{"formula": "cubic FrRbLuInI₆", "sg": "#216", "xc": "r2SCAN+D4", "unit cell volume [Å³]": 1939, "number of atoms in the cell": 40, "volume per atom [Å³]": 48.47}
{"formula": "orthorhombic LaCuSn₂", "sg": "#63", "xc": "GGA-PBEsol", "unit cell volume (16 atoms) [Å³]": 378.0}
{"formula": "trigonal Mg₁₈Zn₁₈OSe₁₇S₁₈", "sg": "#156", "xc": "r2SCANh", "unit cell volume (72 atoms) [Å³]": 1606}
{"formula": "orthorhombic Mo₄N₃", "sg": "#44", "xc": "r²SCAN", "unit cell volume (Z = 2) [Å³]": 152.5, "volume per atom [Å³]": 10.89}